DFT results

C₂₆H₂₂N₆S₈ (No. 2)
functional: r2SCAN+rVV10
lightness (L*): 40
a* value: 16
CIELAB yellow-blue coordinate b*: 1
chroma (C*_ab): 16

U₂SbO₂ (No. 139)
functional: DFT-r2SCAN
lightness (L*): 63
a* value: 3
CIELAB yellow-blue coordinate b*: 2
chroma (C*_ab): 4

Pd₄Ag₃Bi (No. 139)
functional: DFT-r2SCAN
lightness (L*): 80
a* value: 2
CIELAB yellow-blue coordinate b*: 1
chroma (C*_ab): 2

HfNbZn (No. 38)
functional: DFT-r2SCAN
lightness (L*): 78
a* value: 1
CIELAB yellow-blue coordinate b*: -1
chroma (C*_ab): 2

Ca₄AuBi (No. 11)
functional: DFT-r2SCAN
lightness (L*): 70
a* value: 4
CIELAB yellow-blue coordinate b*: -1
chroma (C*_ab): 5

CaCo₂Si₂ (No. 139)
functional: DFT-r2SCAN
lightness (L*): 69
a* value: 12
CIELAB yellow-blue coordinate b*: -4
chroma (C*_ab): 13

Zr₃Ir₇Si₄ (No. 12)
functional: DFT-r2SCAN
lightness (L*): 76
a* value: 1
CIELAB yellow-blue coordinate b*: 1
chroma (C*_ab): 1

Sc₆Zn₂ON (No. 225)
functional: DFT-r2SCAN
lightness (L*): 78
a* value: -1
CIELAB yellow-blue coordinate b*: 0.00
chroma (C*_ab): 1

Pt₇CuGe₂ (No. 139)
functional: DFT-r2SCAN
lightness (L*): 82
a* value: 0.00
CIELAB yellow-blue coordinate b*: 1
chroma (C*_ab): 1

NiCuAuZn (No. 47)
functional: DFT-r2SCAN
lightness (L*): 83
a* value: -2
CIELAB yellow-blue coordinate b*: 0.00
chroma (C*_ab): 2

Hf₃SnN₂ (No. 194)
functional: DFT-r2SCAN
lightness (L*): 83
a* value: 0.00
CIELAB yellow-blue coordinate b*: 2
chroma (C*_ab): 2

Ta₃NbIn₂C₂ (No. 156)
functional: DFT-r2SCAN
lightness (L*): 73
a* value: 1
CIELAB yellow-blue coordinate b*: -2
chroma (C*_ab): 2

InGa₄Sn (No. 191)
functional: DFT-r2SCAN
lightness (L*): 90
a* value: 0.00
CIELAB yellow-blue coordinate b*: -3
chroma (C*_ab): 3

BaIr₂In₂ (No. 139)
functional: DFT-r2SCAN
lightness (L*): 79
a* value: 0.00
CIELAB yellow-blue coordinate b*: 1
chroma (C*_ab): 1

Ca₄Bi₂N (No. 139)
functional: r2SCAN+rVV10
lightness (L*): 49
a* value: -4
CIELAB yellow-blue coordinate b*: -17
chroma (C*_ab): 17

Au₄Ge (No. 65)
functional: DFT-r2SCAN
lightness (L*): 83
a* value: 2
CIELAB yellow-blue coordinate b*: 5
chroma (C*_ab): 5